Simulation summary

Q: What does r2SCAN+rVV10 give for Li2AgCuBr4 (space group Pmn2_1)?
A: The mean Bader basin volume V_Bader of Li is 3.8 Å3, the mean Bader basin volume V_Bader of Ag is 24.3 Å3, the mean Bader basin volume V_Bader of Cu is 15.9 Å3 and the mean Bader basin volume V_Bader of Br is 38.0 Å3.

Q: What does LAK give for RuPt3Ni2 (space group P3m1) (on the lattice of RuCo3Ni2)?
A: The magnetic moment is 0.4 Bohr magnetons per atom.

Task: estimate the DFT (LDA) result for PtS2 (space group P6_3mc).
Answer: calculated energy gap 0.5 eV
Experiment gives PtS2 (P-3m1) a band gap of 0.95 eV (layer-type structure).

Q: What does DFT-r2SCAN give for SrCaHfTiO6 (space group F-43m)?
A: The energy above hull (E_hull) is 79 meV atom⁻¹, the atomisation energy per atom is 6.67 eV/atom, the volumetric mass density is 5.89 g/cm^3 and the formation energy with SOC is -3.474 eV/atom.

Task: estimate the DFT-PBEsol result for Mg4PdCu (space group I422).
Answer: lowest q = 0 optical phonon frequency ν_opt (minus sign if imaginary) 127.6 cm^-1

Q: What does DFT-r2SCAN give for Ni2Ge (space group P6_3/mmc) (remark: has imaginary modes)?
A: The most negative vibrational frequency of the lattice is -39 cm^-1 and the max. phonon frequency is 312 cm^-1.

Q: What does DFT-r2SCAN give for Ba3Y2H2O5 (space group Imm2)?
A: The second-order elastic constant C44 is 23.9 GPa, the second-order elastic constant C55 is 46.5 GPa and the second-order elastic constant C66 is 25.0 GPa.

Task: estimate the DFT-r2SCAN result for FeB-type YPt (space group Pnma).
Answer: unscreened plasma frequency 3.83 eV, RMS Fermi velocity 4.68 ×10⁵ m/s, bulk resistivity × electron mean free path 16.6 ×10⁻¹⁶ Ω m², minimum plasma frequency 3.13 eV, largest principal value of ω_p 4.24 eV and best-axis ρλ 13.8 ×10⁻¹⁶ Ω m²

Task: estimate the DFT-r2SCAN result for Ag6TcF12 (space group R-3).
Answer: ρ × λ (worst axis) 105 ×10⁻¹⁶ Ω m² and transport spin polarization 100 %

Q: What does DFT-HSE06 give for Ag2MnAuBr6 (space group R3)?
A: The maximum absolute site-projected moment within Mn spheres is 4.49 μ_B, the maximum absolute site-projected moment within Ag spheres is 0.16 μ_B and the maximum absolute site-projected moment within Au spheres is 0.10 μ_B.

Q: What does PET-OMAD-S (machine-learned potential) give for NaLiTa2S4 (space group P-3m1) (remark: without LO-TO splitting)?
A: The maximum zone-center phonon frequency (no LO-TO splitting) is 377 cm^-1.

Task: estimate the DFT-r2SCAN result for SrCaAg2 (space group P4/mmm).
Answer: interband ε_2 at 0.5 eV 20, interband ε_2 at 0.75 eV 4.9, interband ε_2 at 1 eV 3.5, interband ε_2 at 1.25 eV 4.1, interband ε_2 at 1.5 eV 5.7 and interband ε_2 at 2 eV 9.0